[DFT-r2SCAN] Fe2Se3 [R-3c]: volume of the unit cell (hexagonal axes) = 597.3 Å³, number of formula units Z = 6
[DFT-r2SCAN] CaIr3P2 [C2/m]: volume of the unit cell = 564.1 Å³, number of atoms in the cell = 36